rhombohedral Sc2MgO (scandium magnesium oxide) (R3m, No. 160)
functional: r2SCAN
interband ε2 (3 eV): 6.1
interband ε2 (5 eV): 5.3

monoclinic La8Zn2Ge (lanthanum zinc germanide) (C2/m, No. 12)
functional: r2SCAN
interband ε2 (3 eV): 10
interband ε2 (5 eV): 4.6

rhombohedral CaRh3Ge7 (calcium rhodium germanide) (R-3c, No. 167)
functional: r2SCAN
interband ε2 (0.5 eV): 39
interband ε2 (0.75 eV): 24
interband ε2 (1 eV): 35
interband ε2 (1.25 eV): 26
interband ε2 (1.5 eV): 26
interband ε2 (2 eV): 23

hexagonal Y-Sc-Ga compound YSc2Ga6 (P6/mmm, No. 191)
functional: r2SCAN
interband ε2 (0.5 eV): 17
interband ε2 (0.75 eV): 27
interband ε2 (1 eV): 24
interband ε2 (1.25 eV): 22
interband ε2 (1.5 eV): 21
interband ε2 (2 eV): 21

orthorhombic LaYAlGe (lanthanum yttrium aluminum germanide) (Amm2, No. 38)
functional: r2SCAN
interband ε2 (0.5 eV): 26
interband ε2 (0.75 eV): 19
interband ε2 (1 eV): 19
interband ε2 (1.25 eV): 17
interband ε2 (1.5 eV): 14
interband ε2 (2 eV): 15

rhombohedral La-Mg-Ag compound La3Mg7Ag2 (R-3m, No. 166)
functional: r2SCAN
interband ε2 (0.5 eV): 102
interband ε2 (0.75 eV): 67
interband ε2 (1 eV): 42
interband ε2 (1.25 eV): 23
interband ε2 (1.5 eV): 21
interband ε2 (2 eV): 16

SrIrSi3 (I4mm)
functional: r2SCAN
interband ε2 (0.5 eV): 58
interband ε2 (0.75 eV): 52
interband ε2 (1 eV): 33
interband ε2 (1.25 eV): 39
interband ε2 (1.5 eV): 35
interband ε2 (2 eV): 15

trigonal Sr-La-Al compound SrLa3Al8 (P3m1, No. 156)
functional: r2SCAN
interband ε2 (0.5 eV): 87
interband ε2 (0.75 eV): 52
interband ε2 (1 eV): 37
interband ε2 (1.25 eV): 32
interband ε2 (1.5 eV): 31
interband ε2 (2 eV): 26

marcasite-type As2Co
functional: r2SCAN
interband ε2 (3 eV): 27
interband ε2 (5 eV): 12

SrCaAu2In4 (Amm2)
functional: r2SCAN
interband ε2 (3 eV): 13
interband ε2 (5 eV): 4.2

orthorhombic Sr7Bi3N2 (strontium bismuth nitride) (Cmmm, No. 65)
functional: r2SCAN+rVV10
interband ε2 (3 eV): 8.8
interband ε2 (5 eV): 6.6

tetragonal CN2OY4 (I4/mmm, No. 139)
functional: r2SCAN
interband ε2 (0.5 eV): 12
interband ε2 (0.75 eV): 7.9
interband ε2 (1 eV): 6.9
interband ε2 (1.25 eV): 6.5
interband ε2 (1.5 eV): 5.9
interband ε2 (2 eV): 5.3

rhombohedral Ba-Rh-Cu compound Ba2RhCu (R3m, No. 160)
functional: r2SCAN+rVV10
interband ε2 (3 eV): 7.4
interband ε2 (5 eV): 3.0

rhombohedral La8NP3Te4 (R-3m, No. 166)
functional: r2SCAN+rVV10
interband ε2 (3 eV): 5.5
interband ε2 (5 eV): 9.0

monoclinic Ca5Ga2Ge5 (calcium gallium germanide) (C2/m, No. 12)
functional: r2SCAN
interband ε2 (0.5 eV): 26
interband ε2 (0.75 eV): 25
interband ε2 (1 eV): 26
interband ε2 (1.25 eV): 21
interband ε2 (1.5 eV): 16
interband ε2 (2 eV): 21

tetragonal ScIr4Ge2 (scandium iridium germanide) (P42/mnm, No. 136)
functional: r2SCAN
interband ε2 (3 eV): 17
interband ε2 (5 eV): 8.3